First-principles data

Crystal & Space group & Case & measured & Method & Remark & Result \\
\hline
monoclinic CsAgLaCl$_{5}$ & C2/c & - & - & r2SCAN+rVV10 & - & conduction-band density-of-states effective mass 5.1 mₑ; N$_{c}$ at 300 K 2.9e+20 cm^-3; energy offset of the second conduction band from the first 0.00 eV; effective mass (holes) 4.6 mₑ; hole density-of-states effective mass 3.5 mₑ; effective density of states in the valence band at 300 K 1.6e+20 cm^-3 \\
hexagonal Zr$_{4}$AlSiN$_{2}$ & P-6m2 & - & - & r²SCAN & - & electronic density of states near the Fermi level (within about 0.2 eV) 0.375 states/eV per atom \\
BAl4AsSb4 & Imm2 & - & - & PET-OMAD-S (machine-learned potential) & - & Debye temperature from elastic constants 294.6 K \\
monoclinic C$_{15}$H$_{16}$N$_{2}$O$_{2}$ & P2$_{1}$ & - & - & r2SCAN+rVV10 & - & E$_{hull}$ 203 meV per atom; E$_{coh}$ per atom 4.93 eV atom⁻¹; ρ 1.40 g/cm^3 \\
Y7Rh2Te2 & Imm2 & - & - & r²SCAN & - & Y 4d orbital occupancy per atom 2.0; occupied Y 4d band center relative to the Fermi level -1.81 eV; Rh 4d orbital occupancy per atom 8.4; occupied Rh 4d band center relative to the Fermi level -2.54 eV; Te 5s orbital occupancy per atom 1.6; occupied Te 5s band center relative to the Fermi level -12.30 eV \\
tetragonal Pd$_{3}$PtS$_{4}$ & P4$_{2}$/m & - & - & HSE06 + SOC & - & intrinsic a-axis conductivity normalised by the relaxation time τ at 600 K 0.0038 ×10¹⁸ per Ω m s; intrinsic a-axis conductivity normalised by the relaxation time τ at 900 K 0.078 ×10¹⁸ per Ω m s; undoped conductivity σ along lattice vector c divided by scattering time τ at 600 K 0.0070 ×10¹⁸ per Ω m s; undoped conductivity σ along lattice vector c divided by scattering time τ at 900 K 0.15 ×10¹⁸ per Ω m s \\
hexagonal ThFe$_{3}$Ni$_{2}$ & P6/mmm & - & - & r²SCAN & - & bulk modulus K 144 GPa \\
monoclinic CsKVS$_{3}$ & C2/m & - & - & r2SCAN+rVV10 & - & modulus of rigidity (G) 9.4 GPa; tensile modulus 24.7 GPa; Poisson's ratio ν 0.31; ρ 2.97 g/cm^3; bulk modulus −V(∂P/∂V) 21.8 GPa; universal elastic anisotropy (A$_{U}$) 3.3 \\
O1-NiO2 & P-3m1 & holes & - & HSE06 + SOC & - & S at carrier concentration 1e+18 cm⁻³ and T = 600 K 799 μV K⁻¹; S at carrier concentration 1e+19 cm⁻³ and T = 600 K 600 μV K⁻¹; S at carrier concentration 1e+21 cm⁻³ and T = 600 K 207 μV K⁻¹ \\
orthorhombic Li$_{2}$PaSe$_{3}$ & Immm & - & - & r²SCAN & - & magnetization M 0.00 μB per atom \\
orthorhombic SnSi$_{2}$O$_{6}$ & C222 & P2 order with 33% unlike pairs & - & SevenNet-0 (machine-learned potential) & doubtful: a label or description may not fit the structure that was computed & relative energy taking the C222 atomic ordering with 67% unlike-species pairs as zero 24.05 meV per atom \\
cubic Ba$_{3}$Ir$_{4}$Sn$_{4}$ & I-43m & - & - & r²SCAN & - & Ba 5p orbital occupancy per atom 5.9; occupied Ba 5p band center relative to the Fermi level -13.60 eV; Ir 5d orbital occupancy per atom 8.2; occupied Ir 5d band center relative to the Fermi level -2.48 eV; Sn 5s orbital occupancy per atom 1.6; occupied Sn 5s band center relative to the Fermi level -7.57 eV \\
RbCeNiSe3 & Cmcm & - & - & r2SCAN+rVV10 & - & average QTAIM atomic volume of Rb 27.6 Å³; average QTAIM atomic volume of Ce 19.4 Å³; average QTAIM atomic volume of Ni 14.6 Å³; average QTAIM atomic volume of Se 34.8 Å³ \\
La$_{0.5}$Bi$_{0.5}$Ga$_{0.75}$In$_{0.25}$O$_{3}$/KTaO$_{3}$ heterostructure grown on La$_{0.5}$Bi$_{0.5}$Ga$_{0.75}$In$_{0.25}$O$_{3}$(001) & - & - & - & a dielectric-dependent hybrid + SOC & - & band offset VBM(La$_{0.5}$Bi$_{0.5}$Ga$_{0.75}$In$_{0.25}$O$_{3}$) − VBM(KTaO$_{3}$) 0.794 eV; calculated E$_{g}$(La$_{0.5}$Bi$_{0.5}$Ga$_{0.75}$In$_{0.25}$O$_{3}$) 3.996 eV; calculated E$_{g}$(KTaO$_{3}$) 3.820 eV \\
hexagonal LaRu & P6$_{3}$/mmc & - & - & HSEsol & doubtful & electronic density of states near the Fermi level (within about 0.2 eV) 0.354 states/eV per atom \\
orthorhombic Pd$_{3}$Ag$_{4}$Au$_{4}$ & Immm & - & - & r²SCAN & - & CIELAB lightness L* 81; a* 1; CIELAB yellow-blue coordinate b* 8; CIELAB chroma C* 8 \\
hexagonal MgTa$_{3}$B$_{8}$ & P6/mmm & - & - & r²SCAN & - & Fermi-level density of states 0.24 per eV per atom \\
C12H10HgSe2 & P21/c & - & - & HSE06 & - & calculated min. direct gap 3.21 eV; calculated fundamental gap including spin–orbit effects 2.97 eV; calculated lowest direct bandgap including spin-orbit interaction 3.21 eV \\
orthorhombic CsAuSe$_{2}$ & Cmcm & - & - & r2SCAN+rVV10 & - & conduction-band density-of-states effective mass 1.5 mₑ; N$_{c}$ at 300 K 4.6e+19 cm^-3; energy offset of the second conduction band from the first 0.00 eV; effective mass (holes) 1.3 mₑ; hole density-of-states effective mass 3.3 mₑ; effective density of states in the valence band at 300 K 1.5e+20 cm^-3 \\
tetragonal cerium nickel borocarbide & I4/mmm & - & - & r²SCAN & - & Ce 5d orbital occupancy per atom 2.2; occupied Ce 5d band center relative to the Fermi level -3.63 eV; Ce 4f orbital occupancy per atom 1.0; occupied Ce 4f band center relative to the Fermi level -0.84 eV; Ni 3d orbital occupancy per atom 8.7; occupied Ni 3d band center relative to the Fermi level -2.46 eV \\
orthorhombic RbH$_{2}$AsO$_{4}$ & Fdd2 & - & - & r²SCAN & - & conduction-band density-of-states effective mass 0.53 mₑ; N$_{c}$ at 300 K 9.6e+18 cm^-3; energy offset of the second conduction band from the first 2.27 eV; effective mass (holes) 20 mₑ; hole density-of-states effective mass 14 mₑ; effective density of states in the valence band at 300 K 1.3e+21 cm^-3 \\
Cd2STe & Pmc21 & (010) surface, 15.0 Å film & - & LDA & - & calculated electronic band gap 0.67 eV \\
skutterudite CeFe4P12 & - & on the r2SCAN structure & band gap = 0.1 eV (filled skutterudite, NMR) & r2SCAN with independent particles and HSE06's gap, where absorption reaches 1 per μm & by direct transitions alone, 0.35 eV above the indirect gap & calculated optical gap 1.51 eV \\
monoclinic CuCdGaS$_{3}$ & Cm & Tm-for-Cd substitution & - & r2SCAN with HSE06 band edges & 4f levels left out & (+1/0) CTL above the VBM 1.39 eV; (+1/0) CTL below the CBM 0.02 eV \\